Simulation summary

Ca₆Sn₂O (space group Fm-3m, No. 225) by DFT-r2SCAN -> computed band gap 0.43 eV
SrYCuSe₂S (space group Cmcm, No. 63) by HSE06 with spin–orbit coupling -> S (undoped, τ ∝ 1/DOS, 900 K) -851 μV/K
SrAg2AuGa4 (space group I4/mmm) by PET-OMat-S (machine-learned potential) -> mean atomic volume 21.8 A^3/atom
Rb₄SeSO₆ (space group P3m1, No. 156) by DFT-r2SCAN -> mean atomic volume 20.9 A^3/atom
irarsite (IrAsS) (space group P2₁3, No. 198) by a photovoltaic cell's simulation (drift-diffusion, with HSE06's gap and AMSET on r²SCAN's bands) -> η_cell under lamp irradiation 1.31 %, J–V curve fill factor under lamp irradiation 83 %, I_sc per watt of incident lamp light 13 mA/W, open-circuit photovoltage under lamp light 1.21 V
SnS₂ (space group Fd-3m, No. 227), substitutional Al impurity at the Sn site (Al_Sn), in the growth environment that most promotes this defect by r²SCAN with HSE06 band edges -> formation energy (E_F = E_g/2) 0.85 eV
SrBi₃CuS₆ (space group Pmc2₁, No. 26) by DFT-r2SCAN -> elastic modulus c44 25.0 GPa, elastic modulus c55 15.1 GPa, elastic modulus c66 29.6 GPa
ordered TcSe₀.₅S₁.₅ (space group P-1, No. 2) by r²SCAN+rVV10 -> hole mass 17° off the (010) normal 0.81 mₑ, effective hole mass along a direction tilted 20° from the c axis 1.1 mₑ, m_h* (3° from a) 3.1 mₑ
Y2Fe3Ir2B4 (space group Fmmm) by DFT-r2SCAN -> maximum local spin magnetic moment μ_spin within a sphere 2.16 μ_B
Ta₆MnIn (space group Pm-3, No. 200) by DFT-r2SCAN -> unscreened free-carrier plasma energy ħω_p 3.27 eV, lowest plasmon energy 19.92 eV, plasmonic figure of merit −ε′/ε″ at 633 nm 0.25, fraction of incident sunlight absorbed by an opaque specimen 36 %, T_lum (film thickness 10 nm) 18 %, interband ε_2 averaged over 800–2500 nm 58
MnAl (space group Pm-3m), spins tetrahedral by DFT (LDA) -> electronic density of states near the Fermi level (within about 0.4 eV) 1.056 states/eV per atom, largest local spin magnetic moment μ_spin 1.651 μ_B, E − E(FM start) 73.43 meV per Mn atom; vs expt.: MnAl (τ, P4/mmm): ordered moment 1.94 μB (for Mn)
Mg₂Pd₄CuSb (space group R-3m, No. 166) by DFT-r2SCAN -> ρλ along the worst axis 24.1 ×10⁻¹⁶ Ω m²
Ni₂SnTe₃ (space group P-3m1, No. 164) by r²SCAN+rVV10 -> principal EFG component V_zz at the Sn site 4.23 ×10²¹ V/m², electric field gradient asymmetry η at the tin nucleus 0.00, principal EFG component V_zz at the Te site -7.01 ×10²¹ V/m², electric field gradient asymmetry η at the tellurium nucleus 0.26
AlBN2 (space group P3m1), +2.25% shear strain between [11-20] and [1-100] by DFT-HSE06 -> computed min. direct gap 6.425 eV
LaMnSbO (space group P4/nmm, No. 129) by DFT-r2SCAN -> elastic shear modulus 36.6 GPa, E-modulus 92.3 GPa, lateral contraction ratio ν 0.26, mass density 6.35 g/cm^3, bulk modulus B 63.4 GPa, universal anisotropy index A^U 0.33
RbInI4O12 (space group C2) by DFT-HSE06 -> mass density 4.570 g/cm^3, ⟨d_NN⟩ 1.869 angstrom, lattice constant a 13.37 angstrom, unit-cell parameter b 5.604 angstrom, lattice constant c 9.338 angstrom, cell angle beta (conventional cell) 110.8 degrees
RbLuBeS₃ (space group Cmcm, No. 63) by DFT-r2SCAN -> splitting of the top two valence bands 0.00 eV
amorphous Dy0.9Si0.1O1.55 on 4H-SiC by DFT-r2SCAN (remark: a learned potential made the glass) -> density ρ of the insulating film 7.608 g/cm^3, high-frequency dielectric constant of the insulator 3.649
ordered Mg₀.₄Cd₀.₆S₀.₆Se₀.₄ (space group Imm2, No. 44), under uniaxial strain of +1% in the [001] direction by PBEsol+D3(BJ) -> computed min. direct gap 1.380 eV
YSc₃O₆ (201) (space group Ia-3, No. 206), outermost layer O, subsurface ScO, Sc and 4 O by DFT-r2SCAN -> occupied surface-state energy referenced to the valence band top 0.35 eV, offset of the empty surface band minimum below the bulk CBM 0.54 eV, isotropic part of the surface stress tensor (positive for tension) -0.6 N/m
Rb₂NbO₃F (space group I4mm, No. 107) by DFT-r2SCAN -> electron effective mass in the ab plane 0.32 mₑ
zinc(0001)/B-type pentoxide-structured niobium pentoxide (100) stack by r²SCAN+rVV10 with HSE06 band edges -> Schottky barrier height for electrons 0.347 eV
TiCo3P2 (space group C2/m) by DFT-r2SCAN -> shortest Co–P distance 2.09 angstrom, shortest Ti–P distance 2.61 angstrom, shortest Ti–Co distance 2.63 angstrom
ordered W₀.₅Mo₀.₅Se₂ (space group Cmm2, No. 35), native Mo interstitial (Moᵢ) by DFT-HSE06 -> trap level E_t − E_v (0/+) 1.22 eV, trap depth E_c − E_t (0/+) 0.28 eV, trap level E_t − E_v (−/0) 1.36 eV
Zr₃Co₂AuAl₃ (space group P-62m, No. 189) by DFT-r2SCAN -> ρλ along the worst axis 414 ×10⁻¹⁶ Ω m²
La₃CuSiSe₇ (space group P6₃, No. 173), substitutional Zr impurity at the La site (Zr_La) by DD-RSH-CAM -> trap level E_t − E_v (0/+) 1.79 eV, trap depth E_c − E_t (0/+) 0.69 eV
Mg2Si2As3P (space group C2), As vacancy, site 2a at 0 0.7 0, in the growth that favours it most by r²SCAN with HSE06 band edges -> formation energy (E_F = E_g/2) 2.85 eV
V₂MoMn (space group Fm-3m, No. 225) by DFT-r2SCAN -> plasma frequency 5.47 eV, Fermi velocity v_F (rms) 5.78 ×10⁵ m/s, interconnect figure of merit ρλ 9.99 ×10⁻¹⁶ Ω m², transport spin polarization -27 %
Al₂WO₆ (space group P-31m, No. 162), at T = 300 K by DFT-r2SCAN -> κ_L along a 21 W/m·K, phonon thermal conductivity along b 21 W/m·K, lattice part of the thermal conductivity along c 26 W/m·K
amorphous Sc2O3, Ga on Sc's site by DFT-HSE06 (remark: this method failed its lab check; a learned potential made the glass) -> standard deviation over sites of the +1/0 transition level above the valence band edge 0.13 eV, standard deviation over sites of the 0/-1 transition level above the valence band edge 0.20 eV, standard deviation over sites of the -1/-2 transition level above the valence band edge 0.55 eV, standard deviation over sites of the 0/-2 transition level above the valence band edge 0.35 eV
BaCaV₂O₇ (space group Pnma, No. 62) by DFT-r2SCAN -> Frohlich coupling strength for holes 9.11, effective LO phonon energy ħω_LO 36 meV
CaAl₂C₂ (space group P-3m1, No. 164) by DFT-PBEsol -> formation energy -0.24 eV/atom